MgPbZnSe3 (P3m1), on the lattice of MgHgZnSe3 by DFT-PBEsol => computed band gap 0.92 eV
CaFeV(P2O7)2 (P1) by r²SCAN+U => field gradient Vzz (V) -7.29 ×10²¹ V/m², field gradient's asymmetry (V) 0.99, quadrupole coupling size (V) 9.17 MHz, highest NQR line (V) 1.76 MHz